Calculated properties

Calculations on GaAl2As3 (space group P3m1) with HSE06 yield a cell volume of 274.0 Å³ and a number of formula units Z of 2.
Calculations on Cu5FeCl12 (space group P-1) with r2SCAN+U+rVV10 yield a unit cell volume of 378.9 Å³ and a number of formula units Z of 1.
With r2SCAN+rVV10, we obtain for Mg6HgS6Se (space group R3m) a volume of the conventional unit cell (hexagonal axes, 42 atoms) of 983.4 Å³.
With r2SCAN+rVV10, we obtain for RbGa2Al5O2N6 (space group I-4m2) a cell volume of 367.7 Å³, a number of atoms in the cell of 32 and a volume per atom of 11.49 Å³.